We ran G0W0 from r²SCAN (with r²SCAN's spin-orbit coupling added) on AgCd2InS4 (Pmn21) and found that its calculated excess of the least direct gap over the band gap by G0W0 with spin-orbit coupling is 0.00 eV.